{"formula": "Nb3Te(100) grown on Sb2S3(100)", "xc": "r²SCAN+rVV10", "d_min (film–substrate) [Å]": 2.40, "interface dipole (ID) [eV]": -0.876}
{"formula": "rhombohedral Hf3ZrS8", "sg": "R-3m", "case": "substitutional Fe on the Hf site (Fe_{Hf})", "xc": "r²SCAN+rVV10 with HSE06 band edges", "unpaired electron count at charge +1": 3, "unpaired electron count at charge -1": 5, "unpaired electron count at charge -2": 4}
{"formula": "B20 RuGe", "xc": "r²SCAN", "average Ru Bader charge [e]": -0.31, "average Ge Bader charge [e]": 0.31}
{"formula": "Ni(111) on HfO2(001) (tetragonal zirconia structure)", "xc": "r²SCAN+rVV10", "interfacial distance [Å]": 1.67}
{"formula": "C4H6S3", "sg": "P21/c", "xc": "r²SCAN+rVV10", "convex hull distance ΔE_hull [meV per atom]": 113, "cohesive energy per atom [eV atom⁻¹]": 4.20, "ρ [g/cm^3]": 1.61}
{"formula": "rhombohedral Y2Cu2Zn15", "sg": "R-3m", "xc": "r²SCAN", "reflectance at 450 nm [%]": 60, "reflectance at 550 nm [%]": 51, "reflectance at 633 nm [%]": 55, "reflectance at 650 nm [%]": 57}
{"formula": "wurtzite gallium mononitride", "case": "H in an interstitial position (H_{i})", "xc": "r²SCAN", "metastable acceptor level (0/-) above Ev [eV]": 1.48}
{"formula": "trigonal HgInNpI6", "sg": "P312", "xc": "r²SCAN+U", "abs(m_spin) on Np (SOC) [μB]": 3.73, "net μ_spin (SOC) [μB per formula unit]": 3.89}
{"formula": "InSb–a-Al0.9Si0.1O1.55 interface", "xc": "r²SCAN with hybrid band edges", "remark": "a learned potential made the glass; this method failed its lab check", "CBO (barrier for electrons) [eV]": 3.342, "VBO (barrier for holes) [eV]": 4.142}
{"formula": "Ti2NbPtN", "sg": "P4/mmm", "xc": "r²SCAN", "CIE L*": 79, "a* (CIELAB colour)": -1, "colour coordinate b*": 5, "C*ab": 5}
{"formula": "orthorhombic germanium(IV) oxide", "sg": "C222_1", "xc": "HSE06", "calculated Eg^dir [eV]": 5.418, "experimental value": "GeO2 (rutile, P42/mnm): optical gap 5.35 eV (direct-allowed transition)"}
{"formula": "hexagonal ZrZnCu", "sg": "P-6m2", "xc": "r²SCAN+rVV10", "density of states within about 0.2 eV of the Fermi energy [states/eV per atom]": 0.579, "average band velocity magnitude at EF [10⁵ m/s]": 4.617, "polarization-averaged intraband plasma energy [eV]": 4.879, "c-axis Drude plasma frequency [eV]": 7.081, "product of resistivity and electron mean free path, averaged over directions [10⁻¹⁶ Ω m²]": 10.81, "basal-plane ρλ [10⁻¹⁶ Ω m²]": 21.27}
{"formula": "orthorhombic TiSnO4", "sg": "Cmmm", "case": "single Sn ↔ Ti site swap, charge: 0", "xc": "r²SCAN", "E_f (close antisite pair) [eV]": 0.25}
{"formula": "orthorhombic Pd6GeBi2", "sg": "Immm", "xc": "r²SCAN", "average interband dielectric loss factor ε″ over the 800–2500 nm band": 38}
{"formula": "Nb2WRh", "sg": "P4/mmm", "xc": "r²SCAN", "ρ × λ (worst axis) [×10⁻¹⁶ Ω m²]": 9.74}
{"formula": "tetragonal La5PtZn4", "sg": "P4/mmm", "xc": "r²SCAN", "n(Zn 3d) per atom summed over filled states": 9.9, "DOS-weighted average of E − EF over occupied Zn 3d states [eV]": -7.18}